Computed values

## Tl2PoTe3 (space group P-3m1)
r²SCAN+rVV10 results
modulus of rigidity: 15 GPa
elastic modulus: 38 GPa

## Nb2Pt3 (space group Immm)
DFT-r2SCAN results
modulus of rigidity: 108 GPa
elastic modulus: 283 GPa

## HfZr5N5 (space group C2/m), (100) surface, 4.8 Å film
DFT-r2SCAN results
theoretical band-gap energy: 0.0 eV

## Sr3BiO6 (space group R-3)
DFT-r2SCAN results
calculated density: 5.40 g/cm³
signed distance to the hull of all other phases (positive above): 91 meV per atom
cohesion energy: 4.65 eV/atom
electronic density of states at the Fermi level N(E_F): 0.70 per eV per atom

## C17H14CuN5S (space group P-1)
r²SCAN+rVV10 results
energy above the convex hull: 193 meV per atom
cohesion energy: 5.13 eV/atom
calculated density: 1.62 g/cm³

## Sr4CoTiO8 (space group Cmmm)
DFT-HSE06 results
maximum magnitude of the atomic-sphere moment μ(Co): 0.99 μ_B

## Hf2NbMo3 (space group R-3m), (0001) plane strained biaxially by +2%
PBEsol+D3(BJ) results
theoretical band-gap energy: 0.0 eV

## ZnBe2Te3 (space group Imm2)
DFT-HSE06 results
theoretical band-gap energy: 2.7 eV

## Li2MnV(PO4)2(OH)2 (space group P-1)
r²SCAN+U results
energy above the convex hull: 10 meV per atom
calculated density: 3.28 g/cm³

## C12H8O4Pb (space group C2/c)
DFT-HSE06 results
theoretical smallest direct band-gap energy E_g,dir: 2.81 eV
theoretical E_g (with SOC): 2.73 eV
theoretical minimum vertical band gap in the presence of SOC: 2.80 eV

## RbMnF4 (space group P2_1/c), absolute temperature 300 K
r²SCAN+U results
50% thermal conductivity accumulation frequency: 60 cm-1
90% thermal conductivity accumulation frequency: 557 cm-1

## PdSiTe2 (312) (space group I-42d)
r²SCAN+rVV10 results
remark: perhaps lowered by a distortion
surface formation energy: 0.3 J m⁻²